| crystal | symmetry | method | remark | magnetic moment [μB per formula unit] |
|---|---|---|---|---|
| triclinic LiIn2TiCl6 | P-1 | r2SCAN+U | - | 0.00 |
| Fe4Ga5Si3 | C2 | r2SCAN | another spin order may be lower | 1.68 |